At the r2SCAN meta-GGA level, Sr2Bi2O5 (P21/c) shows a hole mass (along b) of 1.1 m_e, a hole mass (at 7° from c) of 1.1 m_e and a hole mass (at 7° from the normal to the bc plane) of 1.8 m_e. At the r2SCAN meta-GGA level, Ag3MgF7 (C2/m) shows a bulk modulus of 62 GPa. According to HSE06 hybrid DFT, InAsO4 (I41/a) (cell parameters taken from BiAsO4) has a lowest optical phonon at the zone centre (negative if imaginary) of -66.07 cm⁻¹. According to r²SCAN+rVV10, C7H7BBr2O4 (P-1) has a mean Bader basin volume (C) of 10.2 Å³, a mean Bader basin volume (H) of 3.6 Å³, a mean Bader basin volume (B) of 1.8 Å³, a mean Bader basin volume (O) of 18.5 Å³ and a mean Bader basin volume (Br) of 34.9 Å³. According to r2SCAN meta-GGA, kagome Fe3Sn2 (R-3m) has a log moment slope with log volume of 0.92 and a hydrostatic bulk modulus of 83.5 GPa. According to r²SCAN+rVV10, UI2F (R3m) has an electron mass (in the ab plane) of 0.77 m_e and an electron mass (along c) of 1.9 m_e. According to r²SCAN with HSE06 band edges, a zinc antisite on the beryllium site (Zn_Be) in Zn3BeSe4 (I-42m) (at the defect's most favorable μ limit) has a formation energy with Fermi level in mid gap of 0.05 eV. According to r²SCAN+U, V2OF5 (P1) has a mean Bader basin volume (V) of 7.3 Å³, a mean Bader basin volume (O) of 14.8 Å³ and a mean Bader basin volume (F) of 14.1 Å³. According to HSE06 hybrid DFT, AuZnGa (P-62m) (remark: doubtful: it includes the strain energy of another functional's geometry) has an energy of formation of -0.16 eV/atom. At the r2SCAN meta-GGA level, K3ZnH5 (I4/mcm) shows a bulk over shear modulus of 1.41, a longitudinal sound speed of 4.19 km/s, a transverse sound speed of 2.53 km/s, a mean sound speed of 2.80 km/s, a Debye temperature of 323 K and a minimum lattice thermal conductivity of 0.77 W/(m K). At the r²SCAN+rVV10 level, Sc2TiO5 (Cmc21) shows a bulk modulus of 176 GPa. According to LAK, HfTi2PtSe8 (P2/m) has a calculated band gap of 0.22 eV. According to r2SCAN meta-GGA, ZrCuSiAs-type LaZnAsO (P4/nmm) has a highest polar longitudinal frequency of 531 cm-1. According to r²SCAN+rVV10 shifted to the HSE06 gap, C9H4OF4 (P1) has an onset of direct absorption at 1 per μm of 4.38 eV, a calculated onset above band gap of 0.00 eV, an onset of direct absorption at 10 per μm of 4.42 eV, a direct absorption at 589 nm of 0.00 per μm and an efficiency of an ideal solar cell 0.5 μm thick by direct absorption of 0.0 %. According to r2SCAN meta-GGA, the (11-20) surface of HfTi2C2 (R-3m) (d_slab = 6.3 Å) has a surface energy of 2.95 J/m2. According to HSE06 hybrid DFT, Mg3BeN2O (P4/mmm) has an energy of formation of -1.35 eV/atom. According to r2SCAN meta-GGA, a neutral Fe vacancy (site 2 of 3) in Fe3PdNi4 (Pmma) (32-atom cell, from the pure elements) has a defect formation energy of 1.77 eV. According to HSE06+D3, C6ON4Se4 (Cm) has a net moment of 0.00 μB/atom. At the r2SCAN meta-GGA level, Au3In (I4/mmm) shows a states at the Fermi level per eV per atom of its element (Au 5d) of 0.080, a states at the Fermi level per eV per atom of its element (In 5s) of 0.15 and a states at the Fermi level per eV per atom of its element (In 5p) of 0.37. According to HSE06 hybrid DFT, a neutral oxygen vacancy (V_O) (site 4 of 5) in MgSn2O5 (Cmc21) (32-site supercell) has a mean outward shift of the defect site's first shell of neighbours of -0.041 Å and a largest shift of a host atom of 0.223 Å. At the r2SCAN meta-GGA level, Ag2Mo3O9 (P-3m1) shows a calculated band gap of 0.00 eV. According to r²SCAN+U, KNaUF6 (P-3) has a field gradient Vzz (K) of -0.60 ×10²¹ V/m², a field gradient's asymmetry (K) of 0.00, a quadrupole coupling size (K) of 0.878 MHz, a highest NQR line (K) of 0.439 MHz, a field gradient Vzz (Na) of 1.62 ×10²¹ V/m² and a field gradient's asymmetry (Na) of 0.00. According to r2SCAN meta-GGA, Y3Zn7Ga4 (C2/m) has an absorption of a small sphere in water (400 to 700 nm) of 13 μm²/μm³ and an absorption of a small sphere in water (700 to 1350 nm) of 3.7 μm²/μm³. At the rev-vdW-DF2 level, Mg2CoBr6 (P-31m) shows an energy of formation of -1.34 eV/atom.